Calculated properties

| Crystal | Space group | Case | Functional | Result |
|---|---|---|---|---|
| tetragonal Zr2Ni9Zn | P4/mmm, no. 123 | - | r2SCAN | hull distance 37 meV atom⁻¹; cohesive energy of the solid 4.87 eV per atom; total density of states (TDOS) at E_F 0.42 per eV per atom; bare Sommerfeld coefficient 11.8 mJ/(mol K²); mass density 8.79 g/cm³ |
| orthorhombic Ir2InB | Imm2, no. 44 | - | r2SCAN | hull distance 83 meV atom⁻¹; cohesive energy of the solid 5.92 eV per atom; total density of states (TDOS) at E_F 0.33 per eV per atom; bare Sommerfeld coefficient 3.08 mJ/(mol K²); mass density 14.94 g/cm³; ΔH_f (incl. SOC) -0.189 eV per atom |
| tetragonal CoNiRh | I4mm, no. 107 | - | r2SCAN | hull distance 45 meV atom⁻¹; cohesive energy of the solid 4.91 eV per atom; total density of states (TDOS) at E_F 0.69 per eV per atom; bare Sommerfeld coefficient 4.89 mJ/(mol K²); mass density 10.22 g/cm³ |
| Ba3Cu4Sb4 | C2/m | - | r2SCAN+rVV10 | hull distance 26 meV atom⁻¹; cohesive energy of the solid 3.81 eV per atom; total density of states (TDOS) at E_F 0.16 per eV per atom; bare Sommerfeld coefficient 4.3 mJ/(mol K²); mass density 6.62 g/cm³; ΔH_f (incl. SOC) -0.684 eV per atom |
| (100)-oriented tetragonal YNiSiN surface | P4/nmm, no. 129 | 5.4 Å thick film | PBEsol+DMFT | Sommerfeld coefficient γ 4.568 mJ/(mol K²) |
| tetragonal YFe2Si2 | I4/mmm, no. 139 | - | PBEsol | lowest ω_opt(Γ) (< 0 if imaginary) 165.4 cm^-1; average linear CTE at 300 K 7.303 ppm/°C; Gruneisen gamma at 300 K 1.338; isobaric heat capacity at 300 K 111.10 J/(mol K); entropy (298.15 K) 119.70 J/(mol K) |
| cubic Ag3(SeO4)F | P-43m, no. 215 | - | r2SCAN | isochoric heat capacity C_V at T = 50 K 78.3 J/(mol K); isochoric heat capacity C_V at T = 100 K 125.1 J/(mol K); isochoric heat capacity C_V at T = 200 K 167.4 J/(mol K); isochoric heat capacity C_V at T = 298 K 188.1 J/(mol K); isochoric heat capacity C_V at T = 600 K 211.5 J/(mol K); isochoric heat capacity C_V at T = 1000 K 219.6 J/(mol K) |
| Cu10Sn3(s) | - | - | r2SCAN | relative formation volume ΔV_f/V_elements -8.57 %; ΔH_f 2.5 kJ/mol; decomposition energy (compound minus competing phases) 32.5 kJ/mol |
| tetragonal Mg4PdPt15 | P4/mmm, no. 123 | - | r2SCAN | hull distance 0.0 meV atom⁻¹; cohesive energy of the solid 5.32 eV per atom; total density of states (TDOS) at E_F 0.84 per eV per atom; bare Sommerfeld coefficient 39.4 mJ/(mol K²); mass density 17.16 g/cm³; ΔH_f (incl. SOC) -0.492 eV per atom |
| hexagonal Mo2Ir | P-6m2, no. 187 | - | PBEsol+DMFT | Sommerfeld coefficient γ 6.732 mJ/(mol K²) |
| tetragonal TiRuCoP2 | I-4m2, no. 119 | in the ScRuCoP2 lattice | PBEsol+DMFT | Sommerfeld coefficient γ 8.835 mJ/(mol K²) |
| cubic TaTiW2 | Fm-3m, no. 225 | - | PBEsol+DMFT | Sommerfeld coefficient γ 11.352 mJ/(mol K²) |
| cubic LiMg2Ag | Fm-3m, no. 225 | - | r2SCAN | hull distance 0.0 meV atom⁻¹; cohesive energy of the solid 2.16 eV per atom; total density of states (TDOS) at E_F 0.32 per eV per atom; bare Sommerfeld coefficient 3.04 mJ/(mol K²); mass density 3.70 g/cm³ |
| tetragonal Sr2MgAu4Ga3 | P-4m2, no. 115 | - | r2SCAN | hull distance 14 meV atom⁻¹; cohesive energy of the solid 3.40 eV per atom; total density of states (TDOS) at E_F 0.53 per eV per atom; bare Sommerfeld coefficient 12.4 mJ/(mol K²); mass density 9.08 g/cm³; ΔH_f (incl. SOC) -0.668 eV per atom |
| monoclinic CrFe5Ni6 | C2/m, no. 12 | - | r2SCAN | hull distance 49 meV atom⁻¹; cohesive energy of the solid 4.61 eV per atom; total density of states (TDOS) at E_F 0.57 per eV per atom; bare Sommerfeld coefficient 16.1 mJ/(mol K²); mass density 8.38 g/cm³ |
| tetragonal Ta5NbIn2 | I4/mmm, no. 139 | - | PBEsol+DMFT | Sommerfeld coefficient γ 9.536 mJ/(mol K²) |